Simulation summary

With r2SCAN, against HSE06's band edges, we obtain for Ta-site Hf in sulvanite-type copper tantalum sulfide [P4̄3m] an EA − EV of the dopant of 0.15 eV and a deepest defect level measured from the nearest band edge of 0.15 eV.